Zn2SnO4 (Cmmm), Zn vacancy by r2SCAN with HSE06 band edges (remark: further charges may be stable) -> ε(+2/-1) − Ev 0.41 eV, Ec − ε(+2/-1) 2.08 eV, ε(-1/-2) − Ev 1.38 eV, Ec − ε(-1/-2) 1.10 eV
gudmundite (FeSbS), substitutional arsenic on the sulfur site (AsS) by r2SCAN with HSE06 band edges -> ε(0/-1) − Ev 0.60 eV, Ec − ε(0/-1) 0.71 eV